BaWTeO5F2 in P2_1/c; r2SCAN with HSE06 band edges; n-type pinning energy below the conduction band minimum 1.11 eV